Compound & Symmetry & Theory & Result \\
\hline
NaLa$_2$TaO$_6$ & P2$_1$/c & DFT-PBEsol & calculated min. direct gap 4.101 eV \\
Y$_2$ZnGa & P4/mmm & DFT-r2SCAN & λ at the reflectance dip 500 nm; reflectance at the dip 53 % \\